Task: estimate the PET-MAD-S 1.6 (machine-learned potential) result for orthorhombic strontium copper oxide Sr$_{2}$CuO$_{3}$ in Immm.
Answer: unit-cell volume 173.4 Å³ and number of formula units Z 2

Task: estimate the DFT-PBE result for tetragonal Sr$_{2}$BaPAs in P4mm.
Answer: unit cell volume (5 atoms) 209.1 Å³